Computed values

| Formula | Space group | Method | Result |
|---|---|---|---|
| hexagonal La₅RuSn₃ | P6₃/mcm | r2SCAN | main component Vzz of the EFG tensor at Ru -0.88 ×10²¹ V/m²; η of the EFG at Ru 0.00; absolute value of eQV_zz/h at the ruthenium nucleus 9.74 MHz; highest nuclear quadrupole resonance frequency of ruthenium 2.92 MHz; main component Vzz of the EFG tensor at Sn 14.9 ×10²¹ V/m²; η of the EFG at Sn 0.64 |
| KTl2Pb2Br7 | Imm2 | r²SCAN+rVV10 | main component Vzz of the EFG tensor at K -1.04 ×10²¹ V/m²; η of the EFG at K 0.84; absolute value of eQV_zz/h at the potassium nucleus 1.52 MHz; highest nuclear quadrupole resonance frequency of potassium 0.843 MHz; main component Vzz of the EFG tensor at Tl 1.50 ×10²¹ V/m²; η of the EFG at Tl 0.99 |
| Sr8IrGa2 | C2/m | r2SCAN | main component Vzz of the EFG tensor at Ga -4.64 ×10²¹ V/m²; η of the EFG at Ga 0.98; absolute value of eQV_zz/h at the gallium nucleus 19.2 MHz; highest nuclear quadrupole resonance frequency of gallium 11.0 MHz |
| tetragonal Zr₂NbCu | P4/mmm | r2SCAN | main component Vzz of the EFG tensor at Zr 6.51 ×10²¹ V/m²; η of the EFG at Zr 0.00; absolute value of eQV_zz/h at the zirconium nucleus 27.7 MHz; highest nuclear quadrupole resonance frequency of zirconium 8.31 MHz; main component Vzz of the EFG tensor at Nb 7.44 ×10²¹ V/m²; η of the EFG at Nb 0.00 |
| tetragonal SrCuSb₂ | P4/nmm | r²SCAN+rVV10 | main component Vzz of the EFG tensor at Sr 0.25 ×10²¹ V/m²; η of the EFG at Sr 0.00; absolute value of eQV_zz/h at the strontium nucleus 1.82 MHz; highest nuclear quadrupole resonance frequency of strontium 0.303 MHz; main component Vzz of the EFG tensor at Cu -0.06 ×10²¹ V/m²; η of the EFG at Cu 0.00 |
| tetragonal Sr₂Pt₄In₃Bi | P4̄m2 | r2SCAN | main component Vzz of the EFG tensor at Sr -1.00 ×10²¹ V/m²; η of the EFG at Sr 0.20; absolute value of eQV_zz/h at the strontium nucleus 7.34 MHz; highest nuclear quadrupole resonance frequency of strontium 1.22 MHz; main component Vzz of the EFG tensor at Bi -20.7 ×10²¹ V/m²; η of the EFG at Bi 0.00 |
| tetragonal Ca₂NiCu₃Sn₄ | P4̄m2 | r2SCAN | main component Vzz of the EFG tensor at Ca 0.63 ×10²¹ V/m²; η of the EFG at Ca 0.48; absolute value of eQV_zz/h at the calcium nucleus 0.624 MHz; highest nuclear quadrupole resonance frequency of calcium 0.130 MHz |
| hexagonal Hf₃NiRhPdAl₃ | P6̄ | r2SCAN | main component Vzz of the EFG tensor at Hf 10.7 ×10²¹ V/m²; η of the EFG at Hf 0.12; absolute value of eQV_zz/h at the hafnium nucleus 874 MHz; highest nuclear quadrupole resonance frequency of hafnium 187 MHz; main component Vzz of the EFG tensor at Ni 3.70 ×10²¹ V/m²; η of the EFG at Ni 0.00 |
| monoclinic MgZn₄Co₆O₁₆ | Cm | r²SCAN+U | main component Vzz of the EFG tensor at Mg 1.72 ×10²¹ V/m²; η of the EFG at Mg 0.92; absolute value of eQV_zz/h at the magnesium nucleus 8.27 MHz; highest nuclear quadrupole resonance frequency of magnesium 2.22 MHz |
| TbMgCo4 | F-43m | r2SCAN | main component Vzz of the EFG tensor at Tb 0.00 ×10²¹ V/m²; main component Vzz of the EFG tensor at Mg 0.00 ×10²¹ V/m²; main component Vzz of the EFG tensor at Co -2.25 ×10²¹ V/m²; η of the EFG at Co 0.00; absolute value of eQV_zz/h at the cobalt nucleus 22.8 MHz; highest nuclear quadrupole resonance frequency of cobalt 4.89 MHz |
| rhombohedral AgSn₂Sb | R3̄m | r²SCAN+rVV10 | main component Vzz of the EFG tensor at Ag 1.40 ×10²¹ V/m²; η of the EFG at Ag 0.00; main component Vzz of the EFG tensor at Sn 1.23 ×10²¹ V/m²; η of the EFG at Sn 0.00; main component Vzz of the EFG tensor at Sb 4.65 ×10²¹ V/m²; η of the EFG at Sb 0.00 |
| Ti2Pt9Zn | P4/mmm | r2SCAN | main component Vzz of the EFG tensor at Ti -0.03 ×10²¹ V/m²; main component Vzz of the EFG tensor at Zn 1.01 ×10²¹ V/m²; η of the EFG at Zn 0.00; absolute value of eQV_zz/h at the zinc nucleus 2.99 MHz; highest nuclear quadrupole resonance frequency of zinc 0.897 MHz |